Simulation summary

BAs$_{0.923}$N$_{0.077}$ (space group No. 216), random mixed crystal by r2SCAN meta-GGA => mixing energy 131.2 meV/atom, interaction parameter 3.696 eV per shared site, density 5.14 g/cm³, volume above Vegard's law 1.3 %
Pd$_2$Si$_{0.476}$As$_{0.524}$ (space group No. 189), random mixed crystal by r2SCAN meta-GGA => mixing energy -3.6 meV/atom, interaction parameter -0.043 eV per shared site, density 9.85 g/cm³, volume above Vegard's law 0.1 %
In0.967B0.033N (space group P63mc), random alloy by r2SCAN meta-GGA => mixing energy 48.7 meV/atom, interaction parameter 3.022 eV per shared site, density 6.87 g/cm³, volume above Vegard's law -0.1 %
Pt$_{0.5}$Ni$_{0.5}$Ge (space group No. 62), random mixed crystal by r2SCAN meta-GGA => mixing energy 7.4 meV/atom, interaction parameter 0.059 eV per shared site, density 11.09 g/cm³, volume above Vegard's law 0.9 %